Calculations on 1T-GeS2 in P-3m1 with optB86b-vdW yield a cell volume (3 atoms) of 59.49 Å³ and a volume per atom of 19.83 Å³.
Calculations on BiIn$_{2}$LuTe$_{4}$ in P2/m, #10 with PBEsol yield a volume of the unit cell of 255.1 Å³, a number of atoms in the cell of 8 and a volume per atom of 31.88 Å³.
With WC, we obtain for Hg$_{2}$Mg$_{2}$TeSe$_{3}$ in Pm, #6 a cell volume V of 227.5 Å³ and a number of formula units Z of 1.
With r2SCAN+D3(BJ), we obtain for AlAuI$_{4}$ in I$\bar{4}$, #82 a volume of the conventional unit cell (Z = 2) of 456.7 Å³.
With r2SCAN, we obtain for InPtTiLi in F$\bar{4}$3m, #216 a volume of the unit cell (Z = 4) of 253.4 Å³.
With r2SCAN+D3(BJ), we obtain for Sn3GeS4Se4 in P-3m1 a unit cell volume of 284.3 Å³ and a number of atoms in the cell of 12.
With r2SCAN, we obtain for Sc$_{2}$YNdO$_{6}$ in R3, #146 a unit cell volume (hexagonal axes) of 391.8 Å³, a number of formula units Z of 3 and a volume per atom of 13.06 Å³.
Calculations on KB$_{6}$ in Pm$\bar{3}$m, #221 with PBE yield a cell volume V (7 atoms) of 75.32 Å³.
With HSE06, we obtain for In$_{2}$Cd$_{2}$AuRh in P4/mmm, #123 a unit cell volume (24 atoms) of 537.5 Å³.
With r2SCAN, we obtain for Ti$_{4}$O$_{5}$ in I4/m, #87 a unit-cell volume of 181.4 Å³ and a number of atoms in the cell of 18.
With HSEsol, we obtain for ScBeZnMgNaSe$_{5}$ in Pm, #6 a volume of the unit cell of 419.0 Å³, a number of atoms in the cell of 20 and a volume per atom of 20.95 Å³.
With r2SCAN, we obtain for BiIn$_{2}$As in I$\bar{4}$2d, #122 a unit cell volume of 530.1 Å³ and a number of formula units Z of 4.
With r2SCAN, we obtain for Pt$_{5}$Rh$_{6}$V in Cmmm, #65 a cell volume V (24 atoms) of 342.0 Å³.
With HSE06, we obtain for filled skutterudite CeFe4P12 in Im-3 a volume of the unit cell of 462.1 Å³, a number of formula units Z of 2 and a volume per atom of 13.59 Å³.
Calculations on NiWSi in Pnma, #62 with r2SCAN yield a unit-cell volume (12 atoms) of 150.4 Å³.
Calculations on rhombohedral Al$_{4}$C$_{3}$ with LDA yield a unit cell volume (hexagonal axes, 21 atoms) of 235.3 Å³ and a volume per atom of 11.20 Å³.